| crystal | symmetry | system | theory | remark | result |
|---|---|---|---|---|---|
| bismuth tetratitanate | C2/c | chlorine at the oxygen position, site 8f at 0.18 0.26 0.72 | r2SCAN with HSE06 band edges | further charges may be stable | E(1+/0) - E_VBM 3.59 eV; donor ionization energy (1+/0) 0.01 eV |
| LiMo₄Nd₂O₁₆Tl | C2/c | interstitial hydrogen atom | r2SCAN with HSE06 band edges | 4f levels left out | E(1+/0) - E_VBM 2.54 eV; donor ionization energy (1+/0) 1.27 eV; acceptor ionization energy (0/1-) 3.73 eV |
| Ag₂CdS₄Sn | I4̄2m | cadmium monovacancy | r2SCAN+rVV10 with HSE06 band edges | further charges may be stable | E(0/2-) - E_VBM 0.54 eV; E_CBM - E(0/2-) 0.78 eV |
| H₅PdRb₃ | P4/mbm | cadmium at the rubidium position, site 4h at 0.18 0.68 0.5 | HSE06 | - | E(1+/1-) - E_VBM 2.54 eV; E_CBM - E(1+/1-) 1.26 eV |
| Al₂Ba₃F₁₂ | Pnnm | fluorine interstitial | r2SCAN with HSE06 band edges | - | E(1+/0) - E_VBM 1.44 eV; donor ionization energy (1+/0) 7.78 eV; acceptor ionization energy (0/1-) 2.51 eV; E_CBM - E(0/1-) 6.71 eV |
| Ca4Ta2O9 | P21/c | V on Ta's site, site 4e at 0.17 0.51 0.34 | r2SCAN with HSE06 band edges | further charges may be stable | acceptor ionization energy (0/1-) 3.35 eV; E_CBM - E(0/1-) 2.23 eV; E(1-/2-) - E_VBM 4.24 eV; E_CBM - E(1-/2-) 1.34 eV; E(2-/3-) - E_VBM 5.23 eV; E_CBM - E(2-/3-) 0.35 eV |
| platinum tetrafluoride | Fdd2 | interstitial lithium atom | r2SCAN with HSE06 band edges | - | E(1+/0) - E_VBM 2.32 eV; donor ionization energy (1+/0) 1.12 eV |
| ordered Mg₀.₇₅Zn₀.₂₅Te | P4̄3m | zinc antisite on the tellurium site | DD-RSH-CAM | further charges may be stable | E(2+/1+) - E_VBM 1.79 eV; E_CBM - E(2+/1+) 1.68 eV; E(1+/0) - E_VBM 1.91 eV; donor ionization energy (1+/0) 1.56 eV; acceptor ionization energy (0/1-) 2.72 eV; E_CBM - E(0/1-) 0.75 eV |
| ordered BeSiAs₁.₅P₀.₅ | C2 | lithium at the beryllium position | DD-RSH-CAM | - | acceptor ionization energy (0/1-) 0.05 eV; E_CBM - E(0/1-) 1.60 eV |
| AgBiP2S6 | P-1 | F on S's site, site 2i at 0.18 0.82 0.08 | HSE06 | - | E(3+/1+) - E_VBM 0.05 eV; E_CBM - E(3+/1+) 1.86 eV; E(1+/1-) - E_VBM 1.58 eV; E_CBM - E(1+/1-) 0.33 eV |
| ordered Hg₀.₂₅Cd₀.₇₅Cl₂ | R3̄m | lithium at the cadmium position | DD-RSH-CAM | further charges may be stable | E(1+/1-) - E_VBM 1.43 eV; E_CBM - E(1+/1-) 3.99 eV |
| α-mercury sulfide | - | mercury antisite on the sulfur site | r2SCAN+rVV10 with HSE06 band edges | further charges may be stable | E(2+/0) - E_VBM 1.07 eV; E_CBM - E(2+/0) 1.14 eV; acceptor ionization energy (0/1-) 1.96 eV; E_CBM - E(0/1-) 0.25 eV; E(1-/2-) - E_VBM 2.09 eV; E_CBM - E(1-/2-) 0.12 eV |
| stannite Cu₂HgS₄Sn | - | mercury antisite on the copper site | HSE06 | further charges may be stable | E(1+/0) - E_VBM 0.69 eV; donor ionization energy (1+/0) 0.00 eV |
| strontium zirconate | Pnma | zirconium interstitial | DD-RSH-CAM | further charges may be stable | E(4+/2+) - E_VBM 5.04 eV; E_CBM - E(4+/2+) 1.55 eV; E(2+/1+) - E_VBM 5.46 eV; E_CBM - E(2+/1+) 1.13 eV; E(1+/0) - E_VBM 6.03 eV; donor ionization energy (1+/0) 0.56 eV |
| corundum (alumina) | - | aluminum monovacancy neighboring nitrogen at the oxygen position | HSE06 | N_O–v_Al(+1) can rearrange into a lower defect; N_O–v_Al can rearrange into a lower defect | E(1+/0) - E_VBM 2.30 eV; donor ionization energy (1+/0) 5.81 eV |
| Bi₁₄O₃₆Se₅ | C2 | oxygen interstitial | HSE06 | - | E(1+/0) - E_VBM 1.03 eV; donor ionization energy (1+/0) 2.83 eV; E(0/2-) - E_VBM 1.61 eV; E_CBM - E(0/2-) 2.25 eV |
| BeCdS₂ | I4̄2d | sulfur monovacancy | r2SCAN with HSE06 band edges | - | E(2+/0) - E_VBM 1.44 eV; E_CBM - E(2+/0) 2.08 eV |
| CdN₈Na₄U₃ | R3̄m | niobium at the uranium position | r2SCAN with HSE06 band edges | further charges may be stable | E(3+/1-) - E_VBM 0.52 eV; E_CBM - E(3+/1-) 1.75 eV |
| ordered ZnTe₀.₅Se₀.₅ | I4̄2d | dysprosium at the zinc position | r2SCAN+rVV10 with HSE06 band edges | further charges may be stable; 4f levels left out | E(1+/1-) - E_VBM 2.17 eV; E_CBM - E(1+/1-) 0.11 eV |
| ordered Hf₀.₅Zr₀.₅O₂ | Pc | gallium at the hafnium position neighboring aluminum at the hafnium position, an ordered alloy | r2SCAN | some electrons of Al_Hf–Ga_Hf(-4) may be the host's own; Al_Hf–Ga_Hf(-4) may not be converged | E(2-/4-) - E_VBM 4.44 eV |
| strontium molybdate | P2₁/c | nitrogen at the oxygen position, site 4e at 0.34 0.6 0.01 | r2SCAN with HSE06 band edges | further charges may be stable | E(3+/2+) - E_VBM 1.75 eV; E_CBM - E(3+/2+) 4.00 eV; E(2+/1+) - E_VBM 1.84 eV; E_CBM - E(2+/1+) 3.90 eV; acceptor ionization energy (0/1-) 2.58 eV; E_CBM - E(0/1-) 3.16 eV |
| α-quartz silica | - | interstitial fluorine atom neighboring hafnium at the silicon position | HSE06 | the host may rearrange around Hf_Si–F_i(0); Hf_Si–F_i can rearrange into a lower defect | acceptor ionization energy (0/1-) 1.89 eV; E_CBM - E(0/1-) 5.89 eV |
| BiRuSe | P2₁/c | bismuth monovacancy | r2SCAN with HSE06 band edges | - | acceptor ionization energy (0/1-) 0.65 eV; E_CBM - E(0/1-) 0.29 eV |
| KO₅PSn | Pna2₁ | tin antisite on the potassium site, site 4a at 0.13 0.78 0.26 | r2SCAN with HSE06 band edges | further charges may be stable | E(3+/2+) - E_VBM 0.05 eV; E_CBM - E(3+/2+) 5.14 eV; E(2+/1+) - E_VBM 0.72 eV; E_CBM - E(2+/1+) 4.46 eV |